{"compound": "La6RhAg5", "space_group": "Cmmm", "method": "DFT-r2SCAN", "density of states at the Fermi energy [per eV per atom]": 0.89}
{"compound": "YAg3P2S8", "space_group": "C2/c", "system": "at 300 K", "method": "DFT-r2SCAN", "a-axis lattice thermal conductivity [W/(m K)]": 0.53, "lattice thermal conductivity along the b axis [W/(m K)]": 0.66, "κph ∥ c [W/(m K)]": 0.67}
{"compound": "CoNiZnGe", "space_group": "F-43m", "system": "neutral germanium on the cobalt site (Ge_Co), 32-atom cell, from the pure elements", "method": "DFT-PBEsol", "energy of formation [eV]": 2.03}
{"compound": "(010)-oriented Cr3Rh7 surface", "space_group": "C2/m", "method": "DFT-r2SCAN", "E_vac − EF [eV]": 4.69}
{"compound": "Zr5In3", "space_group": "P6_3/mcm", "method": "DFT-r2SCAN", "ρ_calc [g/cm³]": 7.21, "E_compound − E_competing phases [meV atom⁻¹]": 39, "energy of cohesion [eV per atom]": 4.79, "N(EF) [per eV per atom]": 0.92}
{"compound": "C14H4S12", "space_group": "P-1", "method": "r²SCAN+rVV10", "calculated band gap Eg [eV]": 1.17}
{"compound": "tantalum(III) nitride", "space_group": "I4_1md", "system": "conduction electrons", "method": "r²SCAN with spin–orbit coupling", "remark": "The undoped crystal's own electrons and holes change the coefficient by 10 μV/K or more up to 10¹⁸ per cm³ at 600 K and up to 10¹⁹ at 900 K, and the second set's often at heavier doping and lower temperature too. Those values, of which some even have their sign reversed, hang on the gap, and on giving electrons and holes the same relaxation time. r2SCAN usually makes a gap too narrow. HSE06 gives these bands a gap of 0.75 eV", "(S²σ/τ)_max at room temperature subject to abs(S) ≥ 100 μV/K [×10¹⁰ W/(m K² s)]": 16}
{"compound": "KLaTi2O6", "space_group": "C2/c", "method": "DFT-r2SCAN", "size of the La NMR quadrupolar coupling CQ [MHz]": 19.2, "highest-frequency La NQR line [MHz]": 3.91, "Ti-site Vzz [×10²¹ V/m²]": -2.91, "EFG asymmetry parameter η at the Ti site": 0.46, "size of the Ti NMR quadrupolar coupling CQ [MHz]": 17.4, "highest-frequency Ti NQR line [MHz]": 3.65}
{"compound": "CaZrO3", "space_group": "Cmcm", "method": "DFT-r2SCAN", "a-axis hole effective mass [m0]": 1.2, "hole mass along the b-axis [m0]": 2.0, "hole effective mass along the c axis [m0]": 4.1}
{"compound": "MnBe12", "space_group": "I4/mmm", "method": "DFT-r2SCAN", "unscreened free-carrier plasma energy ħω_p [eV]": 4.20, "smallest eigenvalue of the unscreened plasma frequency tensor [eV]": 3.76, "energy of the lowest plasmon mode [eV]": 19.97, "solar absorptance αs (opaque) [%]": 46, "daylight transmittance of a 10 nm film [%]": 26, "spectral width of the hyperbolic regime [eV]": 0.00}
{"compound": "Cr2SbS2", "space_group": "P2_1/m", "method": "DFT-r2SCAN", "largest magnetic moment from the spin density integrated over an atomic sphere [μ_B]": 2.60}
{"compound": "Ba3GdLuS6", "space_group": "R-3c", "method": "r²SCAN+rVV10 shifted to the HSE06 gap", "index of refraction at 589 nm for light polarized perpendicular to the c-axis": 2.37, "nc(589 nm)": 2.53}